DFT results

- TlTa(PO₄)₂ (space group P3̄m1): HSE06 calculated band gap 4.54 eV
- Rb₂Ag₂ZrSe₃S (space group P1): HSE06 calculated band gap 2.66 eV
- RhAuIn4 (space group P4/mmm): r2SCAN calculated band gap 0.00 eV
- Cs₈Co₃MnW₂Re₂N₁₄ (space group P1): HSE06 calculated band gap 2.06 eV
- InGa₂As₃ (space group C2), (100) surface plane, 12.3 Å thick film: HSE06 calculated band gap 1.44 eV
- Y₂TaNbO₈ (space group I4̄), 1/1 SL: mBEEF calculated band gap 4.33 eV
- Zr₂AgIn (space group P4/mmm), (110) surface plane, 8.8 Å thick film: HISS calculated band gap 0.00 eV
- Ag10Ge3S11 (space group P-1): r2SCAN calculated band gap 1.20 eV
- MgMnCr2Se6 (space group R3): HSE06 calculated band gap 0.00 eV
- C₁₀H₁₀Br₂CdN₆O₂ (space group P1̄), in the unit cell of C₁₀H₁₀Cl₂CdN₆O₂: vdW-DF2 calculated band gap 1.86 eV
- Ag₂CdSiSSe₃ (space group Cm), (001) plane strained biaxially by +2%: HSE06 calculated band gap 1.40 eV
- TiCr₂AlC₂ (space group P6₃/mmc), +2% uniaxial strain parallel to [0001]: HISS calculated band gap 0.00 eV
- AlB2-type MnB₂, under +3.38% shear between [0001] and [112̄0]: HISS calculated band gap 0.00 eV [experiment: unstrained MnB2 (P6/mmm): band gap = 0 eV (a metal, no gap)]
- Ga₇AlP₈ (space group F4̄3m): r2SCAN calculated band gap 1.86 eV
- Rb₂HOBr (space group P2₁/m), (100) surface plane, 13.1 Å thick film: r2SCAN+D4 calculated band gap 3.69 eV
- Hf₂SnS₃Se₃ (space group P3m1), (0001) plane strained biaxially by +1.5%: HSE06+D3(BJ) calculated band gap 1.03 eV
- LaPdAgSn₂ (space group P4/nmm), (100) surface plane, 9.1 Å thick film: HISS calculated band gap 0.00 eV
- In₂Ga₃As₄Sb (space group R3m), in the unit cell of In₂Ga₃P₄Sb: mBEEF (remark: doubtful: the gap is so narrow that the bands may be crossed or inverted) calculated band gap 0.02 eV
- TbTmAg₂O₄ (space group P3̄m1): HSE06 (remark: 4f levels left out) calculated band gap 3.73 eV
- CrHfSe4 (space group C2/m): r2SCAN+rVV10 calculated band gap 0.00 eV
- Ba₂V₄Te₃O₁₈ (space group C2/c), using the r²SCAN-relaxed structure: DD-r2SCANH with spin-orbit coupling calculated band gap 5.15 eV
- InAl₃P₄ (space group Amm2), in the unit cell of InAl₃As₄: HISS calculated band gap 2.54 eV
- CsBrCl₂ (space group P6₃/mmc), (0001) plane strained biaxially by +1%: PBE0 calculated band gap 4.70 eV
- Ti2TaMoC3 (space group P-1), P-1 order with 80% unlike pairs: HSE06 calculated band gap 0.00 eV
- Rb₆PdGe₄Cl₂₄ (space group C2/m): r2SCAN calculated band gap 1.75 eV
- VNO (space group I4₁md), in the unit cell of NbNO: MS0 calculated band gap 0.62 eV
- Ti4CoAg (space group P4/mmm): HSE06 calculated band gap 0.00 eV
- Al₂Ga₂Se₃Te₃ (space group P2/m): r2SCAN+D3(BJ) calculated band gap 0.00 eV
- LiAg₅Br₈ (space group I4̄): HSE06 calculated band gap 0.00 eV
- C5H14Cl2N2O3Pt (space group P-1): HSE06 calculated band gap 4.03 eV
- Cu₂TiF₈ (space group C2/m): r2SCAN+U+rVV10 calculated band gap 3.24 eV
- SnAs (space group R3̄m): HSE06 calculated band gap 0.35 eV